Simulation summary

compound  symmetry  system  method  remark  result
AlSiCN  P3m1, #156  -3% biaxial strain in the (11-20) plane  r²SCAN  without LO-TO splitting  maximum zone-center phonon frequency (no LO-TO splitting) 851 1/cm
Ta  Pm-3n, #223  -  HSE06  -  density of electronic states g(E) within roughly 0.2 eV on either side of the Fermi level 0.418 states/eV per atom
Ba4GeAs4  P42/nmc, #137  -  r2SCAN+rVV10  -  modulus of the germanium nuclear quadrupole coupling e²Qq/h 0.845 MHz; highest Ge NQR frequency 0.141 MHz; zz component of the As electric-field-gradient tensor in its principal axis system 24.5 ×10²¹ V/m²; EFG asymmetry (As) 0.25; modulus of the arsenic nuclear quadrupole coupling e²Qq/h 184 MHz; highest As NQR frequency 93.0 MHz
LaAg3Zn  I4mm, #107  -  r²SCAN  -  bandwidth of hyperbolic dispersion 0.00 eV; interband ε_2 averaged over 800–2500 nm 48
Ru3CuAl8  Immm, #71  -  r²SCAN  -  unit-cell edge length a 4.442 angstrom; length of lattice vector b 8.355 angstrom; unit cell dimension c 8.928 angstrom; ρ 5.839 g/cm^3; mean NN distance 2.573 angstrom; minimum nearest-neighbour distance 2.551 angstrom
IrSbP  P21/c, #14  -  r²SCAN  -  hull distance 0.0 meV per atom; E_coh 4.99 eV atom⁻¹; ρ 10.24 g/cm^3; formation energy with SOC -0.629 eV atom⁻¹
ZrZn2Ga  Fm-3m  -  HSE06  -  lowest zone-centre optic mode frequency (negative when imaginary) 119.1 1/cm
KZr(HPO4)(PO4)  P2/c, #13  -  r²SCAN  -  energy offset between the first and second valence bands 0.00 eV